Computed values

Cd3Hg2Se5 [I-4m2] | Stillinger-Weber (force field) | unit cell volume: 557.3 Å³ | number of formula units Z: 2
Sr2ScNbO6 [C2/m] | GGA-PBEsol | unit cell volume: 259.1 Å³ | number of formula units Z: 2 | volume per atom: 12.96 Å³
CaZn2Ge2 [Fmmm] | GGA-PBEsol (remark: doubtful: it relaxed to a cell whose proportions differ from the given one's by over 8%) | volume of the conventional unit cell: 376.9 Å³ | number of atoms in the cell: 20
KVBr6 [C2/m] | HSE | cell volume V (Z = 2): 595.5 Å³
Ba2ThTcO6 [Fm-3m] | r²SCAN | volume of the unit cell (Z = 4): 632.8 Å³
FeB-type YNi [Pnma] | rev-vdW-DF2 | conventional cell volume (Z = 4): 157.9 Å³
BaBi2S4 [Cmcm] | PET-MAD-S 1.6 (machine-learned potential) | unit-cell volume (28 atoms): 775.1 Å³
AlB7P8 [Imm2] | PBE+D3(BJ) | cell volume: 515.9 Å³ | number of formula units Z: 2
In2AlGaP4 [Cm] | MACE-MPA-0 (machine-learned potential) | volume of the unit cell: 756.7 Å³ | number of atoms in the cell: 32 | volume per atom: 23.65 Å³
La2CdSi [Fm-3m] | BLYP | unit-cell volume (Z = 4): 473.1 Å³ | volume per atom: 29.57 Å³
LaNiP [I4_1md] | MACE-MPA-0 (machine-learned potential) | cell volume V (12 atoms): 229.2 Å³
Tl2InN3O6 [C2] | rSCAN | conventional cell volume (Z = 2): 384.6 Å³